NaLiThBr₆ (P3̄1c, #163); r2SCAN + spin-orbit coupling; spin splitting of the valence band 0.00 meV; valence-band spin-splitting strength αv 0.00 eV Å; magnitude of the conduction-band spin splitting 0.00 meV; k-linear conduction-band spin-splitting coefficient 0.00 eV Å
FrVTeO₆ (Imma, #74); r2SCAN + spin-orbit coupling; spin splitting of the valence band 0.00 meV; valence-band spin-splitting strength αv 0.00 eV Å; magnitude of the conduction-band spin splitting 0.00 meV; k-linear conduction-band spin-splitting coefficient 0.00 eV Å
Y₃GeO₅(OH)₃ (P2₁/m, #11); r2SCAN + spin-orbit coupling; spin splitting of the valence band 0.00 meV; valence-band spin-splitting strength αv 0.00 eV Å; magnitude of the conduction-band spin splitting 0.00 meV; k-linear conduction-band spin-splitting coefficient 0.00 eV Å
K2Ag2GeS4 (Fddd); r2SCAN + spin-orbit coupling; spin splitting of the valence band 0.00 meV; valence-band spin-splitting strength αv 0.00 eV Å; magnitude of the conduction-band spin splitting 0.00 meV; k-linear conduction-band spin-splitting coefficient 0.00 eV Å